DFT results

[DFT (r2SCAN)] ReNF in P21/c: volume of the conventional unit cell (12 atoms) = 144.8 Å³
[DFT (r2SCAN)] intermetallic Sc₂Pb in P6₃/mmc, No. 194: unit-cell volume = 140.2 Å³, number of atoms in the cell = 6
[hybrid DFT (HSE06)] tantalum silicide (TaSi₂) in Cmcm, No. 63: cell volume V (Z = 4) = 178.4 Å³
[DFT-PBEsol] Al5N3PAs in R3m: unit-cell volume (hexagonal axes) = 421.2 Å³, number of formula units Z = 3, volume per atom = 14.04 Å³